Calculated properties

Ca2MgV2O8·2H2O [P-1] by r²SCAN -> energy above the convex hull 0.0 meV atom⁻¹, cohesion energy 5.21 eV per atom, volumetric mass density 3.08 g/cm^3
Ba4RhSbO8 [Cmmm] by r²SCAN -> energy above the convex hull 0.0 meV atom⁻¹, cohesion energy 5.14 eV per atom, volumetric mass density 6.78 g/cm^3, ΔHf (incl. SOC) -2.364 eV per atom